| crystal | space group | method | result |
|---|---|---|---|
| Zn4Zr3Si2 | #189 | r²SCAN | unit-cell volume 148.0 Å³; number of formula units Z 1 |
| antifluorite lithium sulphide | - | PET-MAD-S 1.6 (machine-learned potential) | volume of the conventional unit cell (12 atoms) 184.1 Å³ |